At the PBEsol level, Ba2CoOsO6 [Fm-3m] shows a unit cell volume of 506.4 Å³, a number of atoms in the cell of 40 and a volume per atom of 12.66 Å³. At the SevenNet-0 (machine-learned potential) level, LiCuSc₂Se₄ [I4̄2m] shows a unit cell volume of 416.3 Å³ and a number of formula units Z of 2. At the OFR2 level, TiHg [P4/mmm] shows a unit cell volume (Z = 1) of 36.51 Å³. According to PBE, alpha-Pt₂Si has a unit cell volume of 95.24 Å³ and a number of atoms in the cell of 6. At the r²SCAN level, Ba2Ca(BO3)2 [R-3m] shows a unit cell volume (hexagonal axes, Z = 3) of 456.4 Å³. According to rev-vdW-DF2, In3TePS [P3m1] has a unit cell volume (Z = 1) of 145.6 Å³ and a volume per atom of 24.27 Å³. According to WC, Na₄BaP₂ [R3̄m] has a unit cell volume (hexagonal axes) of 525.8 Å³, a number of atoms in the cell of 21 and a volume per atom of 25.04 Å³. At the optB88-vdW level, Cs₄As₃Cl₃ [Cm] shows a unit cell volume of 808.6 Å³ and a number of formula units Z of 2. At the r²SCAN level, Sc₁₀Ge₃Sb₃ [P6̄2m] shows a unit cell volume (16 atoms) of 343.8 Å³. At the r²SCAN level, CoSb2-type IrN₂ shows a unit cell volume of 111.0 Å³, a number of formula units Z of 4 and a volume per atom of 9.253 Å³. At the HSE06+D3 level, Ba₂Sr₂Cu₂MgScO₅TeSeF [Pmma] shows a unit cell volume of 527.4 Å³ and a number of atoms in the cell of 32. According to PBE, Ge₅HfN₈ [Pm] has a unit cell volume of 188.2 Å³ and a number of atoms in the cell of 14. According to AM05, GeSc₂SeTe₃ [Imm2] has a unit cell volume (14 atoms) of 375.7 Å³. At the EAM (force field) level, Cu₃Ag [P6₃/mmc] shows a unit cell volume of 108.6 Å³, a number of formula units Z of 2 and a volume per atom of 13.57 Å³. At the r²SCAN level, brownmillerite Ca₂MnAlO₅ shows a unit cell volume of 428.4 Å³, a number of formula units Z of 4 and a volume per atom of 11.90 Å³. According to HSE06, Mo2RhPt [Pmmm] has a unit cell volume of 58.34 Å³, a number of atoms in the cell of 4 and a volume per atom of 14.58 Å³. At the r2SCAN+rVV10 level, ZrSnS₄ [P2/m] shows a unit cell volume of 138.8 Å³ and a number of formula units Z of 1. According to MACE-MPA-0 (machine-learned potential), AuCu3-type GdSn₃ (remark: not the ground state) has a unit cell volume of 105.4 Å³ and a number of formula units Z of 1. According to MACE-MPA-0 (machine-learned potential), GaAlO₃ [R32] has a unit cell volume (hexagonal axes) of 280.0 Å³ and a number of atoms in the cell of 30. At the PBEsol level, Fe2CoNi3 [P2/m] shows a unit cell volume (6 atoms) of 64.01 Å³. According to r²SCAN, PdPtZn₂Sb₂ [P4̄m2] has a unit cell volume of 114.1 Å³ and a number of formula units Z of 1. At the r²SCAN level, Zr₃N₄ [I4̄3d] shows a unit cell volume of 443.9 Å³ and a number of atoms in the cell of 28. According to PBEsol, TaN [I4₁md] has a unit cell volume of 84.96 Å³ and a number of atoms in the cell of 8. According to PBE, Hf₃TaIr₂Ge₂ [Amm2] has a unit cell volume of 291.2 Å³ and a number of atoms in the cell of 16.